DFT results

Q: What does G0W0 from PBEsol give for MnCo3 in P4/mmm?
A: The excited-electron lifetime at 2 eV from one-shot GW on top of PBEsol is 3.2 fs, the electron inelastic mean free path at 2 eV (G0W0 on top of PBEsol) is 1.2 nm, the electron inelastic mean free path at 5 eV (G0W0 on top of PBEsol) is 1.0 nm, the inelastic lifetime τ of 2 eV holes from PBEsol-based G0W0 is 2.9 fs, the hole inelastic mean free path at 2 eV (G0W0 on top of PBEsol) is 0.4 nm and the PBEsol-based G₀W₀ electron inelastic mean free path ratio (majority over minority spin) at 2 eV is 18.9.